First-principles data

Compound, Symmetry, Functional, Result
tetragonal CaGaN, "P4/nmm, tetragonal", r²SCAN, plasma energy (a) 5.0 eV; plasma energy (c) 1.9 eV
orthorhombic AuCuNiZn, "Pmmm, orthorhombic", PBEsol with spin–orbit coupling, plasma energy 5.0 eV; root mean square Fermi speed 0.71 ×10⁶ m/s; states of both spins at Fermi level 0.25 per eV per atom; electron phonon coupling lambda 0.13; transport electron phonon coupling 0.14; phonon energy below which half of the transport coupling lies 14 meV
Pt2In3, P-3m1, PBEsol with spin–orbit coupling, plasma energy (a) 5.5 eV; plasma energy (c) 3.8 eV
tetragonal Ga5Mn2, "P4/mbm, tetragonal", PBEsol, "plasma energy (carriers by spin, majority) 2.6 eV; states at Fermi level (carriers by spin, majority) 0.16 per eV per atom; electron phonon coupling lambda (carriers by spin, majority) 0.28; transport electron phonon coupling (carriers by spin, majority) 0.27; plasma energy (carriers by spin, minority) 1.9 eV; states at Fermi level (carriers by spin, minority) 0.30 per eV per atom"
rhombohedral BiSbY2, "R-3m, rhombohedral", PBEsol with spin–orbit coupling, plasma energy 2.7 eV; root mean square Fermi speed 0.69 ×10⁶ m/s; states of both spins at Fermi level 0.17 per eV per atom; electron phonon coupling lambda 0.13; transport electron phonon coupling 0.14; phonon energy below which half of the transport coupling lies 19 meV
tetragonal IrPtTiZn, "I-4m2, tetragonal", PBEsol with spin–orbit coupling, plasma energy (a) 2.9 eV; plasma energy (c) 7.7 eV
EuAuGe, Imm2, PBEsol, "plasma energy (carriers by spin, majority) 1.9 eV; states at Fermi level (carriers by spin, majority) 0.53 per eV per atom; electron phonon coupling lambda (carriers by spin, majority) 0.23; transport electron phonon coupling (carriers by spin, majority) 0.24; plasma energy (carriers by spin, minority) 2.0 eV; states at Fermi level (carriers by spin, minority) 0.15 per eV per atom"
orthorhombic Ge2HoRh, "Immm, orthorhombic", r²SCAN, plasma energy (a) 4.9 eV; plasma energy (b) 2.0 eV; plasma energy (c) 2.2 eV
orthorhombic PdScSi, "Pnma, orthorhombic", r²SCAN, plasma energy 3.2 eV; root mean square Fermi speed 0.36 ×10⁶ m/s; states of both spins at Fermi level 0.49 per eV per atom; electron phonon coupling lambda 0.62; transport electron phonon coupling 0.65; phonon energy below which half of the transport coupling lies 14 meV
orthorhombic CaSn, "Cmcm, orthorhombic", r²SCAN, plasma energy 2.9 eV; root mean square Fermi speed 0.50 ×10⁶ m/s; coupling weighted logarithmic mean phonon energy 12 meV; coupling weighted root mean square phonon energy 14 meV; lambda times mean square phonon energy 61 meV²; phonon energy below which half of lambda lies 12 meV
ZrPd2, I4/mmm, r²SCAN, plasma energy 4.5 eV; root mean square Fermi speed 0.48 ×10⁶ m/s; coupling weighted logarithmic mean phonon energy 11 meV; coupling weighted root mean square phonon energy 15 meV; lambda times mean square phonon energy 64 meV²; phonon energy below which half of lambda lies 13 meV